First-principles data

gaspéite (NiCO3) | r2SCAN+U | vibrational contribution to the free energy at 50 K: 109 meV atom⁻¹ | vibrational contribution to the free energy at 100 K: 108 meV atom⁻¹ | vibrational contribution to the free energy at 200 K: 103 meV atom⁻¹ | vibrational contribution to the free energy at 298 K: 92 meV atom⁻¹ | vibrational contribution to the free energy at 600 K: 28 meV atom⁻¹ | vibrational contribution to the free energy at 1000 K: -105 meV atom⁻¹
LiSr2TaN3F [Pbca, No. 61] | r2SCAN + SOC | valence-band spin splitting: 0.00 meV | valence-band spin-splitting coefficient α: 0.00 eV Å | conduction-band spin splitting Δ_c: 0.00 meV | conduction band spin splitting parameter α_c: 0.00 eV Å
Zr6FeRu5 [Immm, No. 71] | r2SCAN | normalized volume derivative of the magnetic moment, (V/M)(dM/dV): 3.00 | bulk modulus −V(∂P/∂V): 180 GPa
Cu5SnGe [P4/mmm, No. 123] | r2SCAN | plasma frequency: 7.53 eV | r.m.s. Fermi speed: 10.6 ×10⁵ m/s | interconnect figure of merit ρλ: 9.45 ×10⁻¹⁶ Ω m² | ω_p,min: 6.38 eV | highest plasma frequency ω_p in any direction: 8.05 eV | resistivity scaling figure of merit ρλ for the best axis: 8.32 ×10⁻¹⁶ Ω m²